Simulation summary

Calculations on KBiS2 (potassium bismuth disulfide) [R-3m, rhombohedral] with LDA yield a cell volume V (hexagonal axes) of 306.4 Å³ and a number of formula units Z of 3.